First-principles data

Formula & Space group & Functional & Result \\
\hline
ScGa$_{2}$AlO$_{6}$ & R$\bar{3}$ & HSE06 & cell volume V (hexagonal axes, 30 atoms) 306.4 Å³ \\
Sr$_{2}$FeCrO$_{6}$ & C2/m & r2SCAN+U & unit cell volume (20 atoms) 229.8 Å³ \\
NbWS2Se2 & P-6m2 & PBE+D3(BJ) & cell volume V 114.9 Å³; number of atoms in the cell 6; volume per atom 19.15 Å³ \\
MnFe2CoNi8 & Pmmm & MACE-MPA-0 (machine-learned potential) & unit cell volume (Z = 1) 135.4 Å³ \\
Li$_{3}$Au$_{5}$ & P3m1 & PBEsol & unit cell volume (Z = 1) 131.6 Å³ \\
SnSi$_{2}$ & C2/m & PBEsol & cell volume 290.9 Å³; number of formula units Z 4 \\
cubic titanium trialuminide & - & PBEsol & unit-cell volume (4 atoms) 61.58 Å³ \\
1T-HfTe2 & P-3m1 & PBEsol & volume of the unit cell (Z = 1) 86.37 Å³ \\
stannite Cu$_{2}$HgSnSe$_{4}$ & - & r2SCAN & unit cell volume 395.4 Å³; number of formula units Z 2 \\
Y$_{3}$AlO$_{6}$ & R3 & PBE & conventional cell volume (hexagonal axes, 30 atoms) 386.6 Å³; volume per atom 12.89 Å³ \\
PbSiTeO$_{6}$ & P312 & SevenNet-0 (machine-learned potential) & volume of the conventional unit cell (9 atoms) 121.7 Å³ \\
NaZrBr$_{4}$ & P2/m & r2SCAN+rVV10 & unit cell volume (6 atoms) 173.8 Å³ \\
Sc$_{2}$InN$_{3}$ & I4/mmm & LDA & volume of the unit cell 136.0 Å³; number of atoms in the cell 12 \\
Ba$_{13}$Nb$_{14}$O$_{42}$ & P$\bar{1}$ & HSE06 & unit-cell volume (69 atoms) 942.5 Å³ \\
MgTaAu$_{2}$ & P4/mmm & r2SCAN & unit cell volume 69.40 Å³; number of formula units Z 1; volume per atom 17.35 Å³ \\
Ca$_{2}$MgRh$_{2}$ & Immm & r2SCAN & unit cell volume 212.5 Å³; number of atoms in the cell 10 \\